Simulation summary

| Compound | Symmetry | Functional | Result |
|---|---|---|---|
| Cs2NaSbCl6 double perovskite | Fm-3m | r²SCAN+rVV10 | unit cell volume (40 atoms) 1217 Å³; volume per atom 30.42 Å³ |
| TiTaO4 | P2_1/c | GGA-PBE | unit cell volume (Z = 2) 137.8 Å³ |
| C26H26F2O2Ti | C2 | r²SCAN+rVV10 | unit cell volume (Z = 2) 1028 Å³ |
| Li4Sn3O8 | C2/m | r²SCAN | unit cell volume (Z = 2) 328.8 Å³ |
| Sn3PtS8 | P2/m | SevenNet-l3i5+D3(BJ) (machine-learned potential) | unit cell volume (Z = 1) 255.1 Å³ |
| ScTaS2 | P-6m2 | r²SCAN | unit cell volume (4 atoms) 65.40 Å³; volume per atom 16.35 Å³ |
| Y2PtO5 | Pbcn | r²SCAN | unit cell volume (32 atoms) 407.7 Å³; volume per atom 12.74 Å³ |
| C10H18CaCl2F2N2O4 | P21 | r²SCAN+rVV10 | unit cell volume (78 atoms) 833.8 Å³ |
| Tl5Sb2Br12 | C2/m | r²SCAN+rVV10 | unit cell volume (Z = 2) 1296 Å³ |
| TaW7 | P4/mmm | N12 | unit cell volume 127.5 Å³; number of formula units Z 1 |
| In4Ga2P3As3 | Cm | PET-MAD-S 1.6 (machine-learned potential) | unit cell volume (Z = 2) 603.1 Å³ |
| Mo3WO12 | P1 | HSE | unit cell volume 220.2 Å³; number of atoms in the cell 16 |
| Sc4NiPt3Sb4 | P-43m | PET-OMAD-S (machine-learned potential) | unit cell volume (12 atoms) 244.1 Å³ |
| Ag2CuSnTe4 | Fmm2 | GGA-PBEsol | unit cell volume 956.7 Å³; number of formula units Z 4 |
| Na6PtAs2 | R-3m | r²SCAN | unit cell volume (hexagonal axes) 609.4 Å³; number of atoms in the cell 27 |
| Sr2Au | Cmce | HSE | unit cell volume 522.4 Å³; number of formula units Z 4 |